DFT results

Compound & Space group & Theory & Conventional cell volume (28 atoms) [Å³] & Volume per atom [Å³] \\
\hline
Li2Ga2TiGeO8 & P2221 & DFT (r2SCAN) & 274.4 & 9.800 \\